Computed values

Rb2Li2SeTe (P4mm) by SevenNet-0 (machine-learned potential) → enthalpy of formation -1.1 eV atom⁻¹
HfNi2Cd3 (Fd-3m) by r2SCAN → enthalpy of formation -0.2 eV atom⁻¹
KTiOF3 (Ama2) by r2SCANh → enthalpy of formation -3.5 eV atom⁻¹
MgNiSi (Pnma) by r2SCAN → enthalpy of formation -0.4 eV atom⁻¹